We ran SevenNet-0 (machine-learned potential) on WNiPd$_{3}$ (Cm, monoclinic) and found that its unit cell volume is 143.9 Å³, its number of formula units Z is 2 and its volume per atom is 14.39 Å³. When Pb$_{3}$Hg$_{2}$S$_{4}$Se (I$\bar{4}$m2, tetragonal) is calculated with PET-OMat-S (machine-learned potential), the cell volume is 664.9 Å³ and the number of formula units Z is 2. When Pb$_{2}$ZrSnO$_{6}$ (P4mm, tetragonal) is calculated with r2SCAN, the volume of the unit cell is 141.9 Å³, the number of atoms in the cell is 10 and the volume per atom is 14.19 Å³. When cubic perovskite lead hafnium oxide is calculated with r2SCAN, the volume of the unit cell is 69.87 Å³ and the number of atoms in the cell is 5. When HgBr$_{2}$ (mercury dibromide) (Pa$\bar{3}$, cubic) is calculated with r²SCAN+rVV10, the volume of the unit cell is 399.8 Å³ and the number of atoms in the cell is 12. When Sc$_{6}$Lu$_{2}$InS$_{3}$ (C2/m, monoclinic) is calculated with HSE06, the cell volume V is 533.3 Å³ and the number of formula units Z is 2. We ran r2SCAN on CuZr$_{4}$S$_{8}$ (F$\bar{4}$3m, cubic) and found that its unit-cell volume is 1131 Å³ and its number of atoms in the cell is 52. We ran r2SCAN on RaVN2 (Cmce) and found that its cell volume is 559.0 Å³ and its number of atoms in the cell is 32. We ran r²SCAN+U on FrEu$_{2}$Cr$_{2}$F$_{11}$ (I4/mmm, tetragonal) and found that its cell volume V (Z = 2) is 511.4 Å³ and its volume per atom is 15.98 Å³. When Heusler Ni$_{2}$NbGa (Fm$\bar{3}$m, cubic) is calculated with PBEsol, the cell volume is 206.4 Å³, the number of formula units Z is 4 and the volume per atom is 12.90 Å³. We ran r²SCAN+rVV10 on InAlS$_{3}$ (R3m, rhombohedral) and found that its cell volume (hexagonal axes, Z = 3) is 327.6 Å³. We ran PBEsol on Ni$_{2}$AgIn$_{3}$ (Cmmm, orthorhombic) and found that its unit cell volume (12 atoms) is 219.8 Å³.